First-principles data

We ran r²SCAN+rVV10 on CsBa24O24 [Cmmm] and found that its unit cell volume (98 atoms) is 2571 Å³.
We ran rev-vdW-DF2 on WMo3S8 [P-6m2] and found that its unit cell volume (12 atoms) is 214.5 Å³ and its volume per atom is 17.88 Å³.
We ran DFT-r2SCAN on GaAl5P6 [C222] and found that its unit cell volume (24 atoms) is 492.3 Å³.
When InSn2Bi [Pmmn] is calculated with r²SCAN+rVV10, the unit cell volume is 225.1 Å³, the number of atoms in the cell is 8 and the volume per atom is 28.14 Å³.
When Cs2PbO3 [Cmcm] is calculated with SevenNet-0 (machine-learned potential), the unit cell volume (Z = 4) is 566.8 Å³ and the volume per atom is 23.62 Å³.
When Li2Pt(OH)6 [R3] is calculated with r²SCAN+rVV10, the unit cell volume (hexagonal axes) is 332.1 Å³ and the number of atoms in the cell is 45.
When SnHfO3 [R3m] is calculated with DFT-PBEsol, the unit cell volume (hexagonal axes) is 211.0 Å³, the number of formula units Z is 3 and the volume per atom is 14.07 Å³.
We ran DFT-r2SCAN on CuMn2Te3 [Imm2] and found that its unit cell volume is 348.5 Å³ and its number of formula units Z is 2.
We ran DFT-PBEsol on RuCoNiGe6 [P3m1] and found that its unit cell volume is 139.1 Å³, its number of formula units Z is 1 and its volume per atom is 15.45 Å³.
We ran DFT-r2SCAN on ThSnF6 [P3] and found that its unit cell volume (8 atoms) is 137.1 Å³.
We ran r²SCAN+rVV10 on Y3ZnC3 [Pmma] and found that its unit cell volume is 247.8 Å³ and its number of formula units Z is 2.
We ran DFT-r2SCAN on MgAu6Ge2 [C2/m] and found that its unit cell volume (Z = 2) is 335.9 Å³ and its volume per atom is 18.66 Å³.
When SnSi3 [C2/m] is calculated with GFN1-xTB (tight binding), the unit cell volume is 384.1 Å³ and the number of formula units Z is 4.
We ran r²SCAN+rVV10 on InAlF4 [P-421m] and found that its unit cell volume (12 atoms) is 161.0 Å³ and its volume per atom is 13.42 Å³.
When KLiAgSbS4 [I-4] is calculated with r²SCAN+rVV10, the unit cell volume (16 atoms) is 383.8 Å³.
When Cd4Se3Te [Cm] is calculated with Stillinger-Weber (force field), the unit cell volume is 466.9 Å³ and the number of formula units Z is 2.